Calculated properties

hybrid DFT (HSE06) run on calcium magnesium nitride [No. 164] finished: unit cell volume (5 atoms) = 65.20 Å³
MACE-MPA-0+D3(BJ) (machine-learned potential) run on LaYAl2O6 [No. 123] finished: unit cell volume (10 atoms) = 104.7 Å³, volume per atom = 10.47 Å³